DFT results

formula  symmetry  case  method  remark  result  experiment
HfCuIr2Co2Al2  P-4m2, No. 115  under biaxial strain of -3% in the (001) plane  PBEsol+DMFT  -  Sommerfeld coefficient γ 13.952 mJ/(mol K²)  -
HfVB3  Cmcm, No. 63  -  r2SCAN  -  energy above the convex hull 88 meV per atom; cohesive energy 6.84 eV per atom; N(EF) 0.19 per eV per atom; unenhanced Sommerfeld coefficient γ 2.25 mJ/(mol K²); ρ_calc 9.06 g/cm3; DFT+SOC formation energy -0.922 eV per atom  -
Rb5Au4  P21/c, No. 14  -  r2SCAN  -  energy above the convex hull 0.0 meV per atom; cohesive energy 2.24 eV per atom; N(EF) 0.50 per eV per atom; unenhanced Sommerfeld coefficient γ 10.53 mJ/(mol K²); ρ_calc 5.79 g/cm3; DFT+SOC formation energy -0.260 eV per atom  -
HfPd14In  P4/mmm, No. 123  -  r2SCAN  -  energy above the convex hull 28 meV per atom; cohesive energy 4.49 eV per atom; N(EF) 0.84 per eV per atom; unenhanced Sommerfeld coefficient γ 31.5 mJ/(mol K²); ρ_calc 12 g/cm3; DFT+SOC formation energy -0.355 eV per atom  -
Zr2ZnAl3  P63/mmc, No. 194  -  r2SCAN  -  energy above the convex hull 16 meV per atom; cohesive energy 4.50 eV per atom; N(EF) 0.50 per eV per atom; unenhanced Sommerfeld coefficient γ 7.08 mJ/(mol K²); ρ_calc 5.26 g/cm3  -
Mn3Co5Pd2  P3m1  -  PBEsol+DMFT  -  Sommerfeld coefficient γ 119.9 mJ/(mol K²)  -
melt-quenched amorphous Si40.6Al2.1O2.9N54.4  -  -  r2SCAN+rVV10  a learned potential made the glass  vibrational entropy at 300 K 1.192 k_B per atom; zero point energy EZP 111 meV per atom  -
Na2ZnGe2Se6  I4/mcm, No. 140  -  r2SCAN+rVV10  -  vibrational entropy at 50 K 73 J/(mol K); vibrational entropy at 100 K 176 J/(mol K); vibrational entropy at 200 K 330 J/(mol K); vibrational entropy at 298 K 431 J/(mol K); vibrational entropy at 600 K 617 J/(mol K); vibrational entropy at 1000 K 756 J/(mol K)  -
tetragonal ZrO2  -  -  PET-OMAD-S (machine-learned potential)  -  softest optical mode frequency at q = 0 (negative if unstable) 119.5 cm-1; directionally averaged linear coefficient of thermal expansion (CTE) at 300 K 10.38 ppm/K; α⊥c(300 K) 8.654 ppm/K; linear expansion coefficient α∥c at 300 K 13.82 ppm/K; mode-averaged Grüneisen parameter at T = 300 K 1.932; Cp at 300 K 58.29 J/(mol K)  linear thermal expansion coefficient 10 10⁻⁶/K (tetragonal (Y-TZP), ceramic, yttria-stabilised), linear thermal expansion coefficient 10 10⁻⁶/K (tetragonal, ceramic, yttria-stabilised (Y-TZP)), linear thermal expansion coefficient 11.4 10⁻⁶/K (tetragonal, along c, yttria-stabilised), heat capacity 51.6 J/(mol K) (tetragonal, ceramic, 298 K)
Ag2MnGaSe4  I-4, No. 82  -  r2SCAN+rVV10  -  energy above the convex hull 54 meV per atom; cohesive energy 3.43 eV per atom; N(EF) 0.40 per eV per atom; unenhanced Sommerfeld coefficient γ 7.60 mJ/(mol K²); ρ_calc 5.54 g/cm3  -
V3Ga2C  P4132  -  r2SCAN  -  energy above the convex hull 27 meV per atom; cohesive energy 5.02 eV per atom; N(EF) 0.46 per eV per atom; unenhanced Sommerfeld coefficient γ 6.54 mJ/(mol K²); ρ_calc 7.02 g/cm3  -
Zr3TiTe4  Pmn21, No. 31  -  r2SCAN  -  energy above the convex hull 49 meV per atom; cohesive energy 4.80 eV per atom; N(EF) 0.30 per eV per atom; unenhanced Sommerfeld coefficient γ 5.68 mJ/(mol K²); ρ_calc 7.12 g/cm3; DFT+SOC formation energy -0.932 eV per atom  -